Within r2SCAN, NbTi3Si2 (Cmmm, orthorhombic) is found to have a conventional cell volume of 185.6 Å³, a number of atoms in the cell of 12 and a volume per atom of 15.46 Å³.
Within PET-MAD-S 1.6 (machine-learned potential), RuMoNbC (P-6m2, hexagonal) is found to have a conventional cell volume (8 atoms) of 106.1 Å³.
Au2Cd2TiZr3 (P21/m, monoclinic) was studied in PET-OMat-S (machine-learned potential), where its conventional cell volume equals 327.3 Å³ and its number of formula units Z equals 2.
Within r2SCAN+U+rVV10, KCrSn2Br8 (P-1) is found to have a conventional cell volume of 375.7 Å³ and a number of formula units Z of 1.